When MgLa<sub>2</sub>SiO<sub>6</sub> (space group I4/m) is calculated with r²SCAN+D3(BJ)-ATM, the mean electronic relative permittivity is 4.372, the long-wavelength refractive index (mean over directions) is 2.091 and the birefringence (extraordinary less ordinary index) is 0.030.

When mobile electrons in Mg<sub>5</sub>ZnO<sub>6</sub> (space group C2/m) is calculated with HSE06 with spin–orbit coupling, the Seebeck coefficient at 600 K (doping 1e+18 per cm³) is -447 μV/K, the Seebeck coefficient at 600 K (doping 1e+19 per cm³) is -253 μV/K and the Seebeck coefficient at 600 K (doping 1e+20 per cm³) is -93 μV/K.

We ran revPBE0 on SnI3 (space group R-3) and found that its calculated smallest direct gap is 3.413 eV.

We ran r²SCAN with HSE06 band edges on a H interstitial defect (H<sub>i</sub>) in CdZn<sub>2</sub>S<sub>3</sub> (space group Cc) and found that its transition level above valence band (+1/-1) is 2.03 eV and its transition level below conduction band (+1/-1) is 0.79 eV.

We ran r²SCAN+rVV10 on the (110) surface plane of La<sub>3</sub>InTe<sub>6</sub> (space group Cmc2<sub>1</sub>) (top layer Te, then La, Te, Te, La, Te, In and LaTe, from the bulk band edges) and found that its surface ionization energy is 5.21 eV.

When AgMgVO4 (space group I-4) is calculated with r2SCAN (remark: signs depend on the cell's orientation), the Pockels coefficient (r13) is 4.04 pm/V, the Pockels coefficient (r41) is 1.74 pm/V, the Pockels coefficient (r51) is 1.04 pm/V and the Pockels coefficient (r63) is 0.65 pm/V.

When Ti<sub>5</sub>Ir (space group P4/mmm) is calculated with LDA (VWN) (remark: doubtful: it includes the strain energy of another functional's geometry), the energy relative to the C2/m structure is 43.25 meV/atom.

We ran r2SCAN on Hf3Ti2SnB8 (space group P-6m2) and found that its phonon-limited resistivity at 300 K along the best direction is 8.70 μΩ cm, its ratio of the highest to the lowest resistivity by direction is 1.97, its phonon-limited resistivity at 77 K by Ziman's formula in r2SCAN is 0.85 μΩ cm, its rise of the phonon-limited resistivity with temperature at 300 K in r2SCAN is 0.467 % per K, its Drude lifetime of the electrons at 300 K in r2SCAN is 34.2 fs and its plasma energy in r2SCAN is 3.71 eV.

When the O–vacancy pair moving on the Si sublattice in diamond-cubic Si (singly negative, unpaired electrons: 1) is calculated with CCSD(T) embedded in RPA+ (remark: The program warned of excitonic_instability at the lowest form or on the highest hop, so an electronic state may not be the lowest; In HSE06 the form with 3 unpaired electrons is 0.09 eV lower, and its own barrier is 2.28 eV; The program warned of gap_may_close and lost_moment; The region's orbitals weren't clearly set apart from the rest in both structures, so the two regions may not be alike; this method missed its lab check), the migration barrier (in all three dimensions) is 1.49 eV.

We ran r²SCAN+rVV10 on SnGe<sub>2</sub>Se<sub>2</sub>S (space group Cmc2<sub>1</sub>) and found that its field gradient Vzz (Sn) is 11.4 ×10²¹ V/m², its field gradient's asymmetry (Sn) is 0.51, its field gradient Vzz (Ge) is 4.47 ×10²¹ V/m², its field gradient's asymmetry (Ge) is 0.74, its quadrupole coupling size (Ge) is 21.2 MHz and its highest NQR line (Ge) is 3.37 MHz.

When Ac<sub>2</sub>SeO<sub>6</sub> (space group Fm-3m) is calculated with r2SCAN, the electrons per atom (filled shells, O 2p) is 4.7 and the band centre from the valence band top (filled shells, O 2p) is -1.86 eV.

We ran r²SCAN+rVV10 on the (221) surface plane of AgGaTeSe (space group Cc) and found that its surface energy is 0.47 J/m2.

We ran r²SCAN+rVV10 on the (110) surface plane of Sr<sub>3</sub>Ga<sub>2</sub>As<sub>4</sub> (space group C2/c) (top layer a half-occupied layer of Sr, then As, from the bulk band edges) and found that its surface ionization energy is 3.05 eV.

When MnCo<sub>5</sub>Zn<sub>2</sub> (space group I4/mmm) is calculated with r2SCAN, the shear modulus is 92.4 GPa, the Young's modulus is 234 GPa, the Poisson ratio is 0.27, the density is 8.55 g/cm³, the hydrostatic bulk modulus is 167 GPa and the universal anisotropy index is 1.1.

When La<sub>7</sub>AsCl<sub>12</sub> (space group R-3) is calculated with r²SCAN+rVV10, the net moment is 0.01 μB/atom.

When Ag<sub>2</sub>HgSiSe<sub>2</sub>S<sub>2</sub> (space group Fmm2) is calculated with HSE06 with spin–orbit coupling, the undoped Seebeck coefficient (a, 600 K) is -237 μV/K, the undoped Seebeck coefficient (a, 900 K) is -155 μV/K, the undoped Seebeck coefficient (b, 600 K) is -752 μV/K, the undoped Seebeck coefficient (b, 900 K) is -532 μV/K, the undoped Seebeck coefficient (c, 600 K) is -932 μV/K and the undoped Seebeck coefficient (c, 900 K) is -619 μV/K.

When LaPrGeCl<sub>2</sub> (space group P3m1) is calculated with HSE06 (remark: 4f levels left out), the calculated band gap is 0.59 eV.

We ran HSE06 on C<sub>22</sub>H<sub>34</sub>Co<sub>2</sub>N<sub>2</sub>O<sub>20</sub> (space group P-1) and found that its calculated band gap is 3.75 eV.

When the (210) surface of K2AgGaH6 (space group Fm-3m) is calculated with r²SCAN+rVV10, the surface ionization energy is 3.38 eV.

When Zn2SnTe4 (space group I-4) is calculated with r²SCAN+D3(BJ), the hole mass (harmonic mean over directions) is 0.217 m_e.

When BaAlNbO<sub>5</sub> (space group C2/c) is calculated with r2SCAN, the mean Bader basin volume (Ba) is 23.2 Å³, the mean Bader basin volume (Al) is 3.7 Å³, the mean Bader basin volume (Nb) is 8.9 Å³ and the mean Bader basin volume (O) is 15.4 Å³.

When Na<sub>2</sub>CdSn (space group P6<sub>3</sub>/mmc) is calculated with r2SCAN, the interband ε2 (0.5 eV) is 10, the interband ε2 (0.75 eV) is 6.6, the interband ε2 (1 eV) is 7.9, the interband ε2 (1.25 eV) is 9.2, the interband ε2 (1.5 eV) is 12 and the interband ε2 (2 eV) is 21.

We ran LDA on NaSb3O4Br2 (space group Amm2) and found that its volume is 17.3 Å³/atom.

We ran r2SCAN on TbCuGe (space group P6<sub>3</sub>mc) and found that its states at the Fermi level per eV per atom of its element (Tb 5d) is 0.41, its states at the Fermi level per eV per atom of its element (Cu 3d) is 0.066, its states at the Fermi level per eV per atom of its element (Ge 4s) is 0.004 and its states at the Fermi level per eV per atom of its element (Ge 4p) is 0.10.

When Cu<sub>4</sub>Au<sub>3</sub>Ga<sub>2</sub> (space group C2/m) is calculated with r2SCAN, the nearest neighbours (Cu–Ga) is 2.50 Å, the nearest neighbours (Au–Ga) is 2.61 Å and the nearest neighbours (Cu–Au) is 2.66 Å.

We ran rSCAN on TaZn7 (space group Fm-3m) and found that its density of states within about 0.2 eV of the Fermi level is 0.257 states/eV per atom.

When the (101) surface plane of Cu<sub>2</sub>CdGeTe<sub>4</sub> (space group I-42m) (top layer a half-occupied layer of Cd, then Te) is calculated with r²SCAN+rVV10, the surface energy is 0.57 J/m2.

When ZrRu<sub>6</sub>Ga<sub>5</sub> (space group Cmmm) is calculated with r2SCAN, the net moment is 0.02 μB/atom.

When the Mg–Ti complex (Mg<sub>In</sub>–Ti<sub>In</sub>) in bixbyite In<sub>2</sub>O<sub>3</sub> (space group Ia-3) is calculated with PBE0 (remark: the host may rearrange around Mg_In–Ti_In(+2); the host may rearrange around Mg_In(+1)), the binding energy (positive if they attract) (Mg_In(+1) + Ti_In(+1) → Mg_In–Ti_In(+2)) is -0.04 eV.

When a neutral Mn-site vacancy (V<sub>Mn</sub>) in Mn<sub>2</sub>FeAl<sub>3</sub> (space group P4/mmm) (at the Mn-rich extreme) is calculated with r2SCAN, the unrelaxed formation energy is 1.59 eV.

We ran r²SCAN+rVV10 on Tl<sub>2</sub>Ba<sub>3</sub>I<sub>8</sub> (space group C2/m) and found that its energy of formation is -1.57 eV/atom.

When YMnC<sub>2</sub> (space group P6<sub>3</sub>/mmc) is calculated with r2SCAN, the largest spin moment within a sphere is 2.94 μB.